Calculated properties

r2SCAN gives Al1 Cr1 Ir1 Mn1 (space group F-43m) a CIELAB lightness of 76, an a* coordinate in CIELAB color space of -1, a CIELAB b* of 11 and a chroma C* of 11.
r2SCAN predicts that Ga1 Ge1 Pt1 Sc1 (space group Cmc21) has a CIELAB lightness of 77, an a* coordinate in CIELAB color space of 1, a CIELAB b* of 0.00 and a chroma C* of 1.